| Crystal | Space group | Method | Result |
|---|---|---|---|
| InGa2Al2P5 | R3m, no. 160 | PET-OMat-S (machine-learned potential) | volume of the conventional unit cell (hexagonal axes) 657.7 Å³; number of atoms in the cell 30 |
| Al3C | R-3m, no. 166 | PBEsol | volume of the conventional unit cell (hexagonal axes) 160.4 Å³; number of formula units Z 3; volume per atom 13.37 Å³ |
| Sc2Br3 | C2/m, no. 12 | r2SCAN+rVV10 | volume of the conventional unit cell 556.2 Å³; number of atoms in the cell 20; volume per atom 27.81 Å³ |
| Y2InGaN4 | Amm2, no. 38 | r2SCAN | volume of the conventional unit cell 252.0 Å³; number of formula units Z 2 |